DFT results

crystal & space group & system & theory & result \\
\hline
LiSr$_2$SiO$_4$F & P2$_1$/m, #11 & electron carriers & r2SCAN with spin–orbit coupling & highest power factor over relaxation time (300 K) 2.9 ×10¹⁰ W/(m K² s); highest power factor over relaxation time (600 K) 7.9 ×10¹⁰ W/(m K² s); highest power factor over relaxation time (900 K) 14 ×10¹⁰ W/(m K² s) \\
Pb$_2$Se$_5$ & P1, #1 & hole-type charge carriers & HSE06 with spin–orbit coupling & highest power factor over relaxation time (with a coefficient of at least 100 microvolt per K, 300 K) 4.9 ×10¹⁰ W/(m K² s) \\
SrH$_2$ & P6$_3$/mmc, #194 & electron carriers & r2SCAN with spin–orbit coupling & highest power factor over relaxation time (300 K) 11 ×10¹⁰ W/(m K² s); highest power factor over relaxation time (600 K) 31 ×10¹⁰ W/(m K² s); highest power factor over relaxation time (900 K) 55 ×10¹⁰ W/(m K² s) \\
calcium-ferrite-type CaGa2O4 & Pnma & electrons & r2SCAN with spin–orbit coupling & highest power factor over relaxation time (300 K) 2.4 ×10¹⁰ W/(m K² s); highest power factor over relaxation time (600 K) 6.5 ×10¹⁰ W/(m K² s); highest power factor over relaxation time (900 K) 12 ×10¹⁰ W/(m K² s) \\